Simulation summary

1. Sr$_2$RhCu$_3$Sb$_4$ (P-4m2, #115): r2SCAN bare intraband plasma frequency ħω_p 3.84 eV, lowest unscreened intraband plasma energy over electric-field directions 2.24 eV, lowest-energy plasmon 13.49 eV, localised surface plasmon Q factor (−ε$_1$/ε$_2$) for 633 nm light 0.45, solar absorptance α$_s$ (opaque) 41 %, luminous transmittance of a 10 nm thick film 48 %
2. TiFePtAl (F-43m, #216): r2SCAN bare intraband plasma frequency ħω_p 3.16 eV, lowest-energy plasmon 17.71 eV, solar absorptance α$_s$ (opaque) 48 %, luminous transmittance of a 10 nm thick film 22 %, mean imaginary part of the interband dielectric function from 800 to 2500 nm 28
3. BaMgIn11 (C2/m): r2SCAN bare intraband plasma frequency ħω_p 5.39 eV, lowest unscreened intraband plasma energy over electric-field directions 5.27 eV, lowest-energy plasmon 10.73 eV, localised surface plasmon Q factor (−ε$_1$/ε$_2$) for 633 nm light 1.3, solar absorptance α$_s$ (opaque) 18 %, luminous transmittance of a 10 nm thick film 14 %
4. Zr$_2$RhAu (Amm2, #38): r2SCAN bare intraband plasma frequency ħω_p 3.32 eV, lowest unscreened intraband plasma energy over electric-field directions 3.26 eV, lowest-energy plasmon 14.21 eV, localised surface plasmon Q factor (−ε$_1$/ε$_2$) for 633 nm light 0.01, solar absorptance α$_s$ (opaque) 43 %, luminous transmittance of a 10 nm thick film 26 %
5. CeOs$_2$ (Fd-3m, #227): r2SCAN bare intraband plasma frequency ħω_p 2.32 eV, lowest-energy plasmon 14.97 eV, localised surface plasmon Q factor (−ε$_1$/ε$_2$) for 633 nm light 0.16, solar absorptance α$_s$ (opaque) 33 %, luminous transmittance of a 10 nm thick film 15 %, mean imaginary part of the interband dielectric function from 800 to 2500 nm 83
6. CoPdP (P4/nmm, #129): r2SCAN bare intraband plasma frequency ħω_p 2.54 eV, solar absorptance α$_s$ (opaque) 49 %, luminous transmittance of a 10 nm thick film 28 %, mean imaginary part of the interband dielectric function from 800 to 2500 nm 32
7. Y$_6$Ga$_2$Al (Immm, #71): r2SCAN bare intraband plasma frequency ħω_p 1.25 eV, lowest unscreened intraband plasma energy over electric-field directions 1.02 eV, lowest-energy plasmon 12.93 eV, localised surface plasmon Q factor (−ε$_1$/ε$_2$) for 633 nm light 0.08, solar absorptance α$_s$ (opaque) 45 %, luminous transmittance of a 10 nm thick film 31 %
8. Ca2Ir3Ge5 (Ibam): r2SCAN bare intraband plasma frequency ħω_p 2.73 eV, lowest unscreened intraband plasma energy over electric-field directions 2.60 eV, lowest-energy plasmon 16.91 eV, solar absorptance α$_s$ (opaque) 50 %, luminous transmittance of a 10 nm thick film 32 %, spectral width of the indefinite-permittivity range 0.00 eV
9. Sc$_2$MgNi$_3$ (P4/mmm, #123): r2SCAN bare intraband plasma frequency ħω_p 5.77 eV, lowest unscreened intraband plasma energy over electric-field directions 5.52 eV, lowest-energy plasmon 13.31 eV, localised surface plasmon Q factor (−ε$_1$/ε$_2$) for 633 nm light 0.29, solar absorptance α$_s$ (opaque) 39 %, luminous transmittance of a 10 nm thick film 43 %
10. Sc$_3$Ni$_2$Ag (P4/mmm, #123): r2SCAN bare intraband plasma frequency ħω_p 5.40 eV, lowest unscreened intraband plasma energy over electric-field directions 4.52 eV, lowest-energy plasmon 12.17 eV, localised surface plasmon Q factor (−ε$_1$/ε$_2$) for 633 nm light 0.21, solar absorptance α$_s$ (opaque) 40 %, luminous transmittance of a 10 nm thick film 49 %
11. Sc2Ni5GaB2 (P4/mbm): r2SCAN bare intraband plasma frequency ħω_p 3.71 eV, lowest unscreened intraband plasma energy over electric-field directions 3.06 eV, lowest-energy plasmon 13.35 eV, solar absorptance α$_s$ (opaque) 46 %, luminous transmittance of a 10 nm thick film 34 %, spectral width of the indefinite-permittivity range 0.00 eV
12. Sc3Ni4Sn4 (Immm): r2SCAN bare intraband plasma frequency ħω_p 3.28 eV, lowest unscreened intraband plasma energy over electric-field directions 1.69 eV, lowest-energy plasmon 15.51 eV, solar absorptance α$_s$ (opaque) 46 %, luminous transmittance of a 10 nm thick film 30 %, spectral width of the indefinite-permittivity range 0.00 eV
13. BaMgAlSi$_2$ (I-4m2, #119): r2SCAN bare intraband plasma frequency ħω_p 4.15 eV, lowest unscreened intraband plasma energy over electric-field directions 3.08 eV, lowest-energy plasmon 12.47 eV, solar absorptance α$_s$ (opaque) 50 %, luminous transmittance of a 10 nm thick film 26 %, spectral width of the indefinite-permittivity range 0.00 eV
14. Zr$_4$Ta$_3$ (P6/mmm, #191): r2SCAN bare intraband plasma frequency ħω_p 3.61 eV, lowest unscreened intraband plasma energy over electric-field directions 3.30 eV, lowest-energy plasmon 18.58 eV, localised surface plasmon Q factor (−ε$_1$/ε$_2$) for 633 nm light 0.13, solar absorptance α$_s$ (opaque) 35 %, luminous transmittance of a 10 nm thick film 19 %
15. Co$_3$ZnIn$_2$ (P4/mmm, #123): r2SCAN bare intraband plasma frequency ħω_p 3.10 eV, lowest-energy plasmon 13.04 eV, solar absorptance α$_s$ (opaque) 47 %, luminous transmittance of a 10 nm thick film 24 %, mean imaginary part of the interband dielectric function from 800 to 2500 nm 26
16. V$_4$GaC$_2$S (P-6m2, #187): r2SCAN bare intraband plasma frequency ħω_p 3.74 eV, lowest unscreened intraband plasma energy over electric-field directions 1.78 eV, lowest-energy plasmon 22.19 eV, solar absorptance α$_s$ (opaque) 43 %, luminous transmittance of a 10 nm thick film 23 %, spectral width of the indefinite-permittivity range 0.05 eV